At the r2SCAN level, Y2Ru3Si5 (Ibam) shows an energy above the convex hull of 8 meV/atom, an energy of cohesion of 5.94 eV per atom, a density of states at the Fermi energy of 0.16 per eV per atom, a bare electronic specific heat coefficient γ of 3.7 mJ/(mol K²) and a D_calc of 6.37 g/cm³.
According to r²SCAN, harmonic, at constant volume, Y2NS (R-3m) has an isochoric heat capacity at 298 K from r2SCAN harmonic lattice dynamics of 88.0 J/(mol K).
According to r2SCAN, RhNi2CaB (P4/mmm) has an energy above the convex hull of 73 meV/atom, an energy of cohesion of 4.96 eV per atom, a density of states at the Fermi energy of 0.10 per eV per atom, a bare electronic specific heat coefficient γ of 1.20 mJ/(mol K²) and a D_calc of 6.88 g/cm³.
At the PBEsol+DMFT level, CoMg2Ca (Cmcm) shows an electronic specific heat coefficient of 10.792 mJ/(mol K²).
According to r²SCAN+rVV10, amorphous Hf62Sc38 oxide (remark: a learned potential made the glass) has a lattice vibrational entropy at room temperature of 2.33 k_B per atom and a zero-point energy per atom of 67.9 meV/atom.
At the r²SCAN+rVV10 level, Ba3SiS5 (I4/mcm) shows an isochoric molar heat capacity at 50 K of 79.2 J/(mol K), an isochoric molar heat capacity at 100 K of 140.4 J/(mol K), an isochoric molar heat capacity at 200 K of 186.3 J/(mol K), an isochoric molar heat capacity at 298 K of 203.4 J/(mol K), an isochoric molar heat capacity at 600 K of 218.7 J/(mol K) and an isochoric molar heat capacity at 1000 K of 222.3 J/(mol K).
According to r2SCAN, NbPtAuZn (P4mm) has an energy above the convex hull of 31 meV/atom, an energy of cohesion of 4.69 eV per atom, a density of states at the Fermi energy of 0.49 per eV per atom, a bare electronic specific heat coefficient γ of 4.60 mJ/(mol K²), a D_calc of 14.43 g/cm³ and a spin-orbit-corrected formation energy per atom of -0.440 eV per atom.
At the r2SCAN level, Ni7La2P4 (Pmn2_1) shows an energy above the convex hull of 8 meV/atom, an energy of cohesion of 5.04 eV per atom, a density of states at the Fermi energy of 0.53 per eV per atom, a bare electronic specific heat coefficient γ of 16.1 mJ/(mol K²) and a D_calc of 7.19 g/cm³.
According to r²SCAN+rVV10, Pd2LaSrSb2 (P-3m1) has an energy above the convex hull of 0.0 meV/atom, an energy of cohesion of 4.59 eV per atom, a density of states at the Fermi energy of 0.26 per eV per atom, a bare electronic specific heat coefficient γ of 3.66 mJ/(mol K²), a D_calc of 7.24 g/cm³ and a spin-orbit-corrected formation energy per atom of -1.144 eV per atom.
According to r2SCAN, HfVGa (I4/mmm) has an energy above the convex hull of 17 meV/atom, an energy of cohesion of 5.05 eV per atom, a density of states at the Fermi energy of 0.42 per eV per atom, a bare electronic specific heat coefficient γ of 2.94 mJ/(mol K²), a D_calc of 9.70 g/cm³ and a spin-orbit-corrected formation energy per atom of -0.423 eV per atom.
According to r2SCAN, NbVMo2 (Fm-3m) has a lowest optical phonon frequency at Γ (imaginary shown as negative) of 205.2 cm^-1, an average linear CTE at room temperature of 6.088 10⁻⁶/K, an average Grüneisen parameter at room temperature of 1.667, a Cp (300 K) of 94.72 J/(mol K) and an entropy at 298.15 K of 112.28 J/(mol K).
According to PBEsol+DMFT, Nb2Co8NiGa (P3m1) has an electronic specific heat coefficient of 73.72 mJ/(mol K²).
According to PBEsol+DMFT, MoS2 (P42/mnm) has an electronic specific heat coefficient of 5.166 mJ/(mol K²).
At the r2SCAN level, NdS2 (P21/c) shows an isochoric molar heat capacity at 50 K of 18.3 J/(mol K), an isochoric molar heat capacity at 100 K of 42.3 J/(mol K), an isochoric molar heat capacity at 200 K of 62.7 J/(mol K), an isochoric molar heat capacity at 298 K of 68.7 J/(mol K), an isochoric molar heat capacity at 600 K of 73.2 J/(mol K) and an isochoric molar heat capacity at 1000 K of 74.4 J/(mol K).
According to r2SCAN, Pd12Cr3Mo (P4/mmm) has an energy above the convex hull of 15 meV/atom, an energy of cohesion of 4.21 eV per atom, a density of states at the Fermi energy of 0.95 per eV per atom, a bare electronic specific heat coefficient γ of 36.0 mJ/(mol K²) and a D_calc of 10.7 g/cm³.
According to r²SCAN, quasi-harmonic to first order, at constant pressure, with the electrons' part, if any, SrNb2O4 (Pbcm) has a r2SCAN isobaric heat capacity at room temperature of 134.4 J/(mol K).
At the r2SCAN level, ZnAu6Mn (C2/m) shows an energy above the convex hull of 19 meV/atom, an energy of cohesion of 3.33 eV per atom, a density of states at the Fermi energy of 0.32 per eV per atom, a bare electronic specific heat coefficient γ of 6.08 mJ/(mol K²), a D_calc of 16.06 g/cm³ and a spin-orbit-corrected formation energy per atom of -0.184 eV per atom.
At the r²SCAN+rVV10 level, Bi4AgTe7 (P-3m1) shows an energy above the convex hull of 26 meV/atom, an energy of cohesion of 2.78 eV per atom, a density of states at the Fermi energy of 0.56 per eV per atom, a bare electronic specific heat coefficient γ of 15.8 mJ/(mol K²), a D_calc of 7.73 g/cm³ and a spin-orbit-corrected formation energy per atom of -0.146 eV per atom.
At the r2SCAN level, AlAgY (C2/m) shows an energy above the convex hull of 26 meV/atom, an energy of cohesion of 3.97 eV per atom, a density of states at the Fermi energy of 0.50 per eV per atom, a bare electronic specific heat coefficient γ of 3.51 mJ/(mol K²) and a D_calc of 5.75 g/cm³.
At the PBEsol+DMFT level, Ni2CuSn3 (R-3c) (in the unit cell of Sn3CuAg2) shows an electronic specific heat coefficient of 14.214 mJ/(mol K²).
At the r2SCAN level, GaPt2LaSi (P4/nmm) shows an energy above the convex hull of 31 meV/atom, an energy of cohesion of 5.68 eV per atom, a density of states at the Fermi energy of 0.50 per eV per atom, a bare electronic specific heat coefficient γ of 5.90 mJ/(mol K²), a D_calc of 11 g/cm³ and a spin-orbit-corrected formation energy per atom of -1.109 eV per atom.
According to r2SCAN, Pt5KGe2 (Immm) has an energy above the convex hull of 1 meV/atom, an energy of cohesion of 5.04 eV per atom, a density of states at the Fermi energy of 0.38 per eV per atom, a bare electronic specific heat coefficient γ of 7.12 mJ/(mol K²), a D_calc of 13.58 g/cm³ and a spin-orbit-corrected formation energy per atom of -0.379 eV per atom.
At the PBEsol+DMFT level, PtCo2 (Cm) shows an electronic specific heat coefficient of 58.56 mJ/(mol K²).
At the r2SCAN level, Y2CuAuSn2 (Pm) shows an energy above the convex hull of 9 meV/atom, an energy of cohesion of 4.49 eV per atom, a density of states at the Fermi energy of 0.09 per eV per atom, a bare electronic specific heat coefficient γ of 1.32 mJ/(mol K²), a D_calc of 7.87 g/cm³ and a spin-orbit-corrected formation energy per atom of -0.827 eV per atom.